DFT results

r2SCAN+rVV10 gives Pb (111)/BeO (10−10) (remark: this method failed a lab check: a work of adhesion's change between two substrates) a work of separation of 0.390 J/m² and a work of adhesion (at most twice the metal's surface energy) of 0.388 J/m². r2SCAN+rVV10 predicts that F-43m ZnSe(111)A on P-3m1 SrZn2P2(0001) has a work of separation of 0.916 J/m², a shortest distance across of 2.52 Å and an interface dipole of -0.151 eV.